Formula & Symmetry & Case & Theory & Remark & Formation energy (EF = Eg/2) [eV] \\
\hline
MgTe2O5 & Pbcn, orthorhombic & Nd_Te center, in the growth limit that most favours this defect & r²SCAN with HSE06 band edges & further charges may be stable & 1.86 \\
copper zinc gallium selenide CuZnGaSe3 & Cm, monoclinic & Ga_Zn center, in the growth limit that most favours this defect & r²SCAN with HSE06 band edges & - & 0.28 \\